Compound, Space group, Case, Method, Remark, Computed band gap Eg [eV], experiment
Rb2MgZnF6, Fm-3m, -, r2SCAN meta-GGA, -, 6.6, -
ZnCrF6, R-3, -, HSE06 hybrid DFT, -, 3.2, -
Cd6S5Te, C2, -, DFT (PBEsol), -, 0.8, -
NaFeIn2F6, Fm-3m, -, HSE06 hybrid DFT, -, 3.0, -
Sc3CoPt2, P4/mmm, at 4 GPa, PBEsol+DMFT, -, 0.0, -
Zr3Se4, P63/m, -, r2SCAN+rVV10, -, 0.0, -
Bi2FeGaO6, Pc, -, r2SCAN+U, -, 2.7, -
Ce2UNpN6, P21/c, -, r2SCAN meta-GGA, -, 0.0, -
Hf2Ga3, Cmcm, -, MS-PBEl, -, 0.0, -
HoNi4In, F-43m, -, r2SCAN meta-GGA, 4f levels left out, 0.0, -
C12H10Cl2N2Zn, P-1, -, HSE06 hybrid DFT, -, 2.8, -
BaSrZr2O6, R3m, at p = 15 GPa, r2SCAN meta-GGA, -, 4.0, -
Hf2ZrSe4Te2, C2/m, -, DFT-LDA, -, 0.0, -
BaCaZr2O6, P4/mmm, -, HSE06 hybrid DFT, -, 4.8, -
Mg2Ta2O7, C2/m, -, HSE06 hybrid DFT, -, 5.6, -
PuPd, Pnma, -, WC, -, 0.0, -
Si2H12B2N2, P21/c, -, DD-RSH-CAM, -, 6.9, -
Sc2MoO6, P321, -, HSE06 hybrid DFT, -, 3.7, -
BiMg2VO6, Cmcm, -, r2SCANh, -, 4.6, -
Hg2Cd3S3Te2, R3m, -, revTPSS, -, 0.0, -
Rb2HOCl, P21/m, -, HSE06 hybrid DFT, -, 5.1, -
AgSb3S6, P-1, at the lattice parameters of AgBi3S6, HISS, -, 0.0, -
Ti3CrCN, Amm2, spins up-up-down, HSE06 hybrid DFT, -, 0.0, -
Li4FeN2, P-1, -, HSE06 hybrid DFT, -, 1.5, -
Sb2Se2Te, R-3m, -, r2SCAN+D4, -, 0.5, -
Ba2Pd2Zn3, C2/m, -, r2SCAN meta-GGA, -, 0.0, -
CuAlTe2, Pm, at 0.5 GPa, HSE06+D3, doubtful, 1.4, CuAlTe2 (I-42d) at ambient pressure: band gap = 2.06 eV
Ag2TeSe3, Immm, -, r2SCAN meta-GGA, -, 0.0, -
Rb2FeSbF6, I4/mmm, -, HSE06 hybrid DFT, -, 2.1, -
Cs4Zn4As3P, Imm2, -, HSE06 hybrid DFT, -, 1.1, -
FeIrO4, P2/c, -, HSE06 hybrid DFT, -, 0.0, -
La2TeS, R-3m, -, HSE06 hybrid DFT, -, 0.0, -